CeNi2Zn (space group P6_3/mmc) was studied in r2SCAN, where its density equals 8.72 g/cm³.